Simulation summary

## Na<sub>6</sub>Li<sub>14</sub>Si<sub>5</sub>O<sub>20</sub> [P1]
DFT-r2SCAN results
conventional cell volume: 465.3 Å³
number of atoms in the cell: 45

## LuSH [P-6m2]
SCAN results
conventional cell volume: 41.36 Å³
number of formula units Z: 1
volume per atom: 13.79 Å³

## Ag<sub>2</sub>FeSnS<sub>4</sub> [Fmm2]
SevenNet-0 (machine-learned potential) results
conventional cell volume: 740.1 Å³
number of atoms in the cell: 32

## Tl<sub>3</sub>MoBr<sub>2</sub>Cl<sub>6</sub> [P-1]
r2SCAN+U+rVV10 results
conventional cell volume (Z = 1): 332.8 Å³
volume per atom: 27.73 Å³

## Co<sub>7</sub>Ga<sub>3</sub> [C2/m]
SevenNet-l3i5 (machine-learned potential) results
conventional cell volume: 233.2 Å³
number of formula units Z: 2

## CaMgCd<sub>4</sub> [C2/m]
DFT-r2SCAN results
conventional cell volume: 284.8 Å³
number of atoms in the cell: 12

## H3BO3 [P-1]
r2SCAN+rVV10 results
conventional cell volume (Z = 2): 120.7 Å³

## Pd<sub>5</sub>CdSb [P4/mmm]
DFT-r2SCAN results
conventional cell volume (Z = 1): 121.0 Å³

## ZrCrN<sub>2</sub> [P-6]
PET-OMat-S (machine-learned potential) results
conventional cell volume: 131.2 Å³
number of formula units Z: 3

## Rb<sub>2</sub>Li<sub>2</sub>CaZnSe<sub>4</sub> [C222]
r2SCAN+D3(BJ)-ATM results
conventional cell volume (Z = 2): 540.0 Å³

## GaAl<sub>5</sub>P<sub>4</sub>N<sub>2</sub> [Cm]
PET-OMAD-S+D3(BJ) (machine-learned potential) results
conventional cell volume (24 atoms): 388.1 Å³
volume per atom: 16.17 Å³

## ThBe<sub>13</sub> [Fm-3c]
DFT-r2SCAN results
conventional cell volume: 1110 Å³
number of atoms in the cell: 112
volume per atom: 9.910 Å³

## Mg<sub>2</sub>ZnBN<sub>3</sub> [P6<sub>3</sub>/mmc]
AM05 results
conventional cell volume (14 atoms): 171.2 Å³

## PbSnBi2 [Fm-3m]
DFT-PBEsol results
conventional cell volume (16 atoms): 463.0 Å³

## NaAg<sub>2</sub>Cl<sub>3</sub> [I4/mmm]
MS-PBEl results
conventional cell volume: 273.4 Å³
number of atoms in the cell: 12

## MgHfPd<sub>2</sub>Ga<sub>2</sub> [P-3m1]
DFT-r2SCAN results
conventional cell volume (6 atoms): 100.4 Å³

## PbO<sub>2</sub> [P-1]
DFT-r2SCAN results
conventional cell volume: 1150 Å³
number of atoms in the cell: 75

## TlF<sub>3</sub> [R-3c]
DFT-r2SCAN results
conventional cell volume (hexagonal axes): 376.6 Å³
number of atoms in the cell: 24

## Nb3Cr2In [P-1]
DFT-r2SCAN results
conventional cell volume (78 atoms): 1326 Å³

## GaAl<sub>2</sub>PAs<sub>2</sub> [Cm]
DFT-PBEsol results
conventional cell volume (12 atoms): 263.9 Å³

## RuBr<sub>3</sub> [P6<sub>3</sub>/mcm]
r2SCAN+D3(BJ) results
conventional cell volume: 209.7 Å³
number of formula units Z: 2

## Nb
DFT (LDA) results
conventional cell volume (2 atoms): 34.03 Å³
volume per atom: 17.02 Å³

## CrV3O5F [P1]
r2SCAN+rVV10 results
conventional cell volume: 101.7 Å³
number of atoms in the cell: 10

## Ru<sub>4</sub>RhAg [P-6m2]
PET-MAD-S 1.6 (machine-learned potential) results
conventional cell volume (Z = 1): 84.78 Å³
volume per atom: 14.13 Å³